First-principles data

Calculations on VMnIn in I4mm, no. 107 with r²SCAN yield a lowest optical phonon at the zone centre (negative if imaginary) of 157.0 cm⁻¹. Calculations on delafossite CuAlO2 in R-3m, no. 166 with r²SCAN yield a lowest optical phonon at the zone centre (negative if imaginary) of 155.0 cm⁻¹, a mean lattice thermal conductivity at 300 K of 66.37 W/(m K), a lattice thermal conductivity across the c axis at 300 K of 59.29 W/(m K), a lattice thermal conductivity along the c axis at 300 K of 80.54 W/(m K) and a mean lattice thermal conductivity at 300 K with a single isotope of each element of 67.39 W/(m K). Measurements on CuAlO2 (R-3m) find a thermal conductivity of 3.5 W/(m K) (delafossite, 298 K). With HSE06, we obtain for Zn3GeN in Pm-3m, no. 221 a lowest optical phonon at the zone centre (negative if imaginary) of -63.38 cm⁻¹. With r²SCAN, we obtain for ZrNbMn2 in P4/mmm, no. 123 a lowest optical phonon at the zone centre (negative if imaginary) of 107.7 cm⁻¹.